First-principles data

When Al₈BC₅ (space group R3̄m, rhombohedral) is calculated with r²SCAN, the imaginary part of the interband dielectric function at 3 eV is 0.43 and the imaginary part of the interband dielectric function at 5 eV is 13.
We ran HSE on AcAlO₃ (space group Pm3̄m, cubic) and found that its computed electronic band gap is 5.59 eV.
We ran HSE on MgMn2O(PO4)2 (space group Pnma) and found that its computed E_g^dir is 2.83 eV.
We ran r²SCAN on CaIn₂O₄ (space group Cmcm, orthorhombic) (at 300 K) and found that its force from third-order IFCs as % of that from second-order IFCs at classical thermal displacements is 16, its four-phonon percentage of the total scattering rate of heat-carrying phonons is 14 and its coherence contribution to lattice thermal conductivity in percent is 6.
When Ir3Sr on amorphous Al2O3 is calculated with r²SCAN with HSE06 band edges (remark: a learned potential made the glass; doubtful), the p-type Schottky barrier is 4.70 eV.
When Hf₂CuAuGa₂ (space group P3m1, trigonal) is calculated with r²SCAN, the CIELAB lightness is 77, the color coordinate a* is 0.00, the b* value is 4 and the CIELAB chroma C* is 4.
When AgCuZnSnTe4 (space group I-4) is calculated with r²SCAN+rVV10, the phonon band centre is 115 1/cm, the first-moment Debye temperature is 220 K, the zero-point energy is 21.4 meV atom⁻¹ and the c_V(298 K) is 0.223 J/(g K).
We ran r²SCAN+U on CrSnGeO₆ (100) (space group P4₂nm, tetragonal) (top layer 2 O, then O) and found that its outward relaxation of surface O atoms relative to the slab center is 0.12 Å.
When Ta₃Fe₃N (space group Fd3̄m, cubic) is calculated with r²SCAN, the second-order elastic constant C11 is 439 GPa, the second-order elastic constant C12 is 145 GPa and the second-order elastic constant C44 is 118 GPa.
When SrMnCr₂O₈ (space group P3̄m1, trigonal) is calculated with r²SCAN+U shifted to the HSE06 gap, the real part of the refractive index at 589 nm with the electric field perpendicular to c is 2.34 and the refractive index at 589 nm for light polarized along c is 2.23.
When La₃Mg₂Rh₃ (space group P6₃/mcm, hexagonal) is calculated with r²SCAN, the total magnetic moment per atom is 0.08 μB per atom.
We ran r²SCAN on MgNbIr₂ (space group P4/mmm, tetragonal) and found that its modulus of rigidity is 79.4 GPa, its elastic modulus is 207 GPa, its Poisson coefficient is 0.30, its crystal density is 13.4 g/cm^3, its bulk modulus under hydrostatic loading is 174 GPa and its universal elastic anisotropy (A_U) is 0.48.
We ran r²SCAN on Ca₃Ga₃Ge₂SbO₁₄ (space group P321, trigonal) and found that its ΔH_f is -2.35 eV/atom.
We ran r²SCAN on ScFe₄P₂ (space group P4₂/mnm, tetragonal) and found that its unscreened Drude ħω_p is 3.03 eV, its smallest principal value of unscreened ħω_p is 2.70 eV, its position of the lowest plasmon resonance is 19.51 eV, its plasmonic figure of merit −ε′/ε″ at 633 nm is 0.11, its solar absorptance of an opaque sample is 44 % and its T_lum (film thickness 10 nm) is 29 %.
We ran r²SCAN on ErNi₂P₂ (space group I4/mmm, tetragonal) and found that its V_zz at the Ni nucleus is 1.17 ×10²¹ V/m², its EFG asymmetry (Ni) is 0.00, its absolute value of eQV_zz/h at the nickel nucleus is 4.59 MHz, its highest NQR transition frequency for Ni is 2.30 MHz, its V_zz at the P nucleus is 6.05 ×10²¹ V/m² and its EFG asymmetry (P) is 0.00.
We ran HSE on Ba₂NiHg (space group R3m, rhombohedral) (on the lattice of Ba2NiZn) and found that its lowest optical phonon frequency at Γ (imaginary shown as negative) is 43.55 1/cm.
We ran HSE on CuCrP₂S₆ (001) (space group P2₁/c, monoclinic) (top layer 6 S, then Cu, from the bulk band edges) and found that its surface EA is 4.42 eV.
We ran r²SCAN+U on Li₃Fe₂HP₄O₁₄ (space group P1̄, triclinic) and found that its per-atom electron population of the occupied Fe(3d) states is 6.2, its centroid of the occupied Fe 3d PDOS (E_VBM = 0) is -3.21 eV, its per-atom electron population of the occupied H(1s) states is 0.4, its centroid of the occupied H 1s PDOS (E_VBM = 0) is -8.86 eV, its per-atom electron population of the occupied P(3p) states is 1.1 and its centroid of the occupied P 3p PDOS (E_VBM = 0) is -6.58 eV.
When PbGa₂NpBr₈ (space group P2/m, monoclinic) is calculated with r²SCAN+rVV10, the m*_DOS (electrons) is 16 m_0, the N_C (300 K) is 1.7e+21 cm^-3, the energy separation to the next conduction band of the same spin is 0.00 eV, the valence-band hole effective mass is 1.6 m_0, the density of states effective mass of holes is 2.1 m_0 and the effective DOS N_v (T = 300 K) is 7.6e+19 cm^-3.
We ran r²SCAN on BaCa5Mg4 (space group P4/mmm) and found that its unscreened Drude ħω_p is 3.92 eV, its smallest principal value of unscreened ħω_p is 2.74 eV, its position of the lowest plasmon resonance is 9.03 eV, its plasmonic figure of merit −ε′/ε″ at 633 nm is 0.89, its solar absorptance of an opaque sample is 31 % and its T_lum (film thickness 10 nm) is 48 %.
We ran r²SCAN+rVV10 on cubic GaP (110) with a cubic HfB₁₂ (110) overlayer and found that its minimum distance across the interface d_min is 1.88 Å and its interface dipole is -0.117 eV.
We ran r²SCAN on Na₄Cr₂O₈·3H₂O (space group Fdd2, orthorhombic) and found that its conduction-band effective mass is 21.00 m_0.
When Zn₂AlNO₂ (space group Cmc2₁, orthorhombic) is calculated with PET-OMat-S (machine-learned potential), the bulk modulus B_0 is 144 GPa.
When NbMoSe4 (space group P-3m1) (-2% uniaxial strain along [11-20]) is calculated with rev-vdW-DF2, the mean density of states in a window of roughly ±0.4 eV centred on E_F is 0.420 states/eV per atom, the E_strained − E_unstrained is 4.091 meV atom⁻¹ and the axial stress under uniaxial loading (tensile positive) is -3.030 GPa.
When Y2PtSi3 (space group Imm2) is calculated with r²SCAN, the average net Bader charge per Y atom is 1.74 e, the average net Bader charge per Pt atom is -2.17 e and the average net Bader charge per Si atom is -0.44 e.
We ran HSE on TlCoNbSe₃ (space group P2₁/m, monoclinic) and found that its computed electronic band gap is 0.86 eV.
We ran r²SCAN+U on Rb₃K₃PuBr₈ (space group R3̄m, rhombohedral) and found that its magnetic moment at the Pu site is 5.61 μB.
When Sr₂AuSn₃ (space group Cm, monoclinic) is calculated with r²SCAN, the imaginary part of the interband dielectric function at 3 eV is 15 and the imaginary part of the interband dielectric function at 5 eV is 5.0.
We ran r²SCAN on perovskite GdGaO₃ and found that its mean phonon frequency ⟨ω⟩ for Gd atoms is 135 1/cm, its mean phonon frequency ⟨ω⟩ for Ga atoms is 239 1/cm and its mean phonon frequency ⟨ω⟩ for O atoms is 425 1/cm.
When VMnRuIr (space group F4̄3m, cubic) is calculated with r²SCAN, the ΔH_f is -0.42 eV/atom.
We ran r²SCAN + SOC on GeSiS3 (space group P21/c) and found that its spin splitting ΔE_VB is 0.00 meV, its valence-band spin-splitting strength α_v is 0.00 eV Å, its conduction band spin-splitting energy is 0.00 meV and its CB spin-splitting coefficient α is 0.00 eV Å.
We ran r²SCAN on Na4Hf2Ge3O12 (space group R-3c) and found that its bulk modulus B_0 is 99 GPa.